learned potential, on a structure that it relaxed and DFT didn't gives the (100) surface plane of B1 niobium monocarbide a ΔE_O* (MLFF energy and relaxation, not DFT-relaxed) of 0.229 eV.
learned potential, on a structure that it relaxed and DFT didn't gives the (130) surface plane of W₃NiB₃ (No. 63) a ΔE_O* (MLFF energy and relaxation, not DFT-relaxed) of -1.738 eV.